Al₄Ni₃ [C2/m] was studied in GGA-PBEsol, where its formation energy per atom equals -0.51 eV atom⁻¹. Within r²SCAN, ScRh3B2 [C2/c] is found to have a volume of 12.5 Å^3/atom. Within r²SCAN, GeNa₃NiSr [P-3m1] is found to have a formation energy per atom of -0.12 eV atom⁻¹. SrRu2Sn2 [I4/mmm] (wavelength: 633, thickness: 10) was studied in GGA-PBEsol, where its average C_abs/V of a small sphere in water (λ = 400–700 nm) equals 17.6 μm² per μm³, its average C_abs/V of a small sphere in water (λ = 700–1350 nm) equals 6.7 μm² per μm³ and its mean imaginary relative permittivity ε″ due to interband transitions in the 800–2500 nm range equals 27.9. FeIr₂NaO₈ [P2/c] was studied in HSE, where its max. atomic moment equals 3.97 μB and its saturation magnetization equals 0.00 T. Within r2SCAN+rVV10, Na3SCl [R3c] is found to have a formation energy per atom of -1.53 eV atom⁻¹. Within r²SCAN, Cd(OH)2 [P-3m1] is found to have a magnetic moment of 0.00 Bohr magnetons per atom. Within GGA-PBEsol, KSe₃Ta [Pm-3m] is found to have a softest optical mode frequency at q = 0 (negative if unstable) of 58.18 cm-1.